First-principles data

According to derived from HSE06, and from the study of a defect (r²SCAN, against HSE06's band edges, with one trapped carrier's self-interaction removed), and from the study of a defect (r²SCAN, against HSE06's band edges), hydrogen at an interstitial site in PbBiVO₅ (C2/m, #12) has a formation energy of H⁺ at hydrogen's donor level of 1.27 eV.